Al3As2P (I-4m2, tetragonal) by GFN1-xTB (tight binding) → elastic constant C44 41.19 GPa, Poisson's ratio (Hill average) 0.301, Vickers hardness (empirical estimate) 4.720 GPa, longitudinal speed of sound in a polycrystal 5.716 km/s, transverse speed of sound in a polycrystal 3.047 km/s, elastic Debye temperature 364.4 K
AsHf4N2Sn (P-6m2, hexagonal) by PET-OMat-S (machine-learned potential) → elastic constant C44 108.1 GPa, Poisson's ratio (Hill average) 0.280, longitudinal speed of sound in a polycrystal 4.753 km/s, transverse speed of sound in a polycrystal 2.626 km/s, elastic Debye temperature 344.6 K
CGe3Sn2 (P3m1, trigonal) by MACE-MPA-0 (machine-learned potential) → elastic constant C44 21.30 GPa, Poisson's ratio (Hill average) 0.336, Vickers hardness (empirical estimate) 3.451 GPa, longitudinal speed of sound in a polycrystal 4.023 km/s, transverse speed of sound in a polycrystal 2.002 km/s, elastic Debye temperature 236.3 K
Ti2CrIr2NiGa2 (P-4m2) by PET-OMat-S (machine-learned potential) → elastic constant C44 104.5 GPa, Poisson's ratio (Hill average) 0.358, longitudinal speed of sound in a polycrystal 4.968 km/s, transverse speed of sound in a polycrystal 2.334 km/s, elastic Debye temperature 325.2 K
AgAl2AuTi2 (P-6m2, hexagonal) by EAM (force field) → elastic constant C44 12.05 GPa, Poisson's ratio (Hill average) 0.384, longitudinal speed of sound in a polycrystal 4.254 km/s, transverse speed of sound in a polycrystal 1.846 km/s, elastic Debye temperature 237.1 K
CaHfSb2 (R3m, rhombohedral) by MACE-MPA-0 (machine-learned potential) → elastic constant C44 35.63 GPa, Poisson's ratio (Hill average) 0.272, longitudinal speed of sound in a polycrystal 3.655 km/s, transverse speed of sound in a polycrystal 2.046 km/s, elastic Debye temperature 222.0 K
Al3Co3CuIr (P4mm, tetragonal) by MACE-MPA-0 (machine-learned potential) → elastic constant C44 113.6 GPa, Poisson's ratio (Hill average) 0.334
RbBiIn2I6 (R3) by DFT (r2SCAN) → elastic constant C44 4.43 GPa